Simulation summary

Task: estimate the r2SCAN result for Ba2Sr2MnFeTaWO12 (Cc).
Answer: total magnetic moment 0.00 μB/formula unit

Task: estimate the PBE+U result for K2Mn2Sn2O7 (P-31m).
Answer: total magnetic moment 0.00 μB/formula unit

Task: estimate the r²SCANh result for monoclinic SrZnB2O5 (C2/c).
Answer: total magnetic moment 0.00 μB/formula unit

Task: estimate the r²SCAN+rVV10 result for orthorhombic NaPaPuS4 (Imma).
Answer: total magnetic moment 6.00 μB/formula unit

Task: estimate the r2SCAN result for rhombohedral CaV2B2O7 (R-3c).
Answer: total magnetic moment 0.00 μB/formula unit

Q: What does r2SCAN give for MgMn2SbN (P4/mmm)?
A: The total magnetic moment is 0.00 μB/formula unit.

Task: estimate the MVS result for tetragonal NiPd5Cd2 (I4/mmm) (remark: another spin order may be lower).
Answer: total magnetic moment 1.24 μB/formula unit

Task: estimate the r²SCAN+rVV10 result for rhombohedral Tl4Pu3TiS8 (R-3m).
Answer: total magnetic moment 16.0 μB/formula unit

Q: What does B3LYP give for rhombohedral Bi2MnTe4 (R-3m) (remark: it relaxed far from the starting structure; in its own antiferromagnetic order)?
A: The total magnetic moment is 0.00 μB/formula unit.

Task: estimate the r²SCAN+rVV10 result for tetragonal CuSc2O4 (I4/mmm).
Answer: total magnetic moment 0.00 μB/formula unit

Task: estimate the r2SCAN result for orthorhombic Sm2GaTe (Cmcm) (remark: 4f moments left out; the magnetic order is undecided).
Answer: total magnetic moment 0.39 μB/formula unit

Q: What does optB88-vdW give for PbFe2I6 (C2/m) (remark: another spin order may be lower)?
A: The total magnetic moment is 8.00 μB/formula unit.

Task: estimate the r2SCAN result for ScSeS (P-1).
Answer: total magnetic moment 0.00 μB/formula unit

Q: What does r2SCAN give for orthorhombic CoPt2Ni (Pmm2) (remark: another spin order may be lower)?
A: The total magnetic moment is 3.67 μB/formula unit.

Task: estimate the revPBE+D3 result for rhombohedral YbFe2O4 (R-3m) (remark: D3 may have made this false).
Answer: total magnetic moment 0.50 μB/formula unit

Q: What does r²SCAN+rVV10 give for orthorhombic Cr2Se2ClI (Pmm2)?
A: The total magnetic moment is 6.0 μB/formula unit.

Task: estimate the r2SCAN result for tetragonal La3Al2O7 (I4/mmm).
Answer: total magnetic moment 0.00 μB/formula unit

Task: estimate the HSE06 result for RbK2Ag3Sb2 (R-3m).
Answer: total magnetic moment 0.00 μB/formula unit

Q: What does PBE give for tetragonal MgIn2Te4 (I-4)?
A: The total magnetic moment is 0.00 μB/formula unit.

Q: What does r²SCAN+rVV10 give for hexagonal GeSb2Te4 (R-3m)?
A: The total magnetic moment is 0.00 μB/formula unit.

Task: estimate the PBEsol result for L11 NiCu (remark: doubtful).
Answer: total magnetic moment 0.18 μB/formula unit

Task: estimate the r2SCAN result for cubic Ca3FeO (Pm-3m) (remark: another spin order may be lower).
Answer: total magnetic moment 2.02 μB/formula unit

Q: What does r²SCAN+U give for monoclinic LiMn4O5 (P2)?
A: The total magnetic moment is 0.00 μB/formula unit.

Q: What does r²SCAN+SOC give for tetragonal LaMnGe (P4/nmm) (remark: other calculations of this phase find no net moment)?
A: The total magnetic moment is 3.17 μB/formula unit.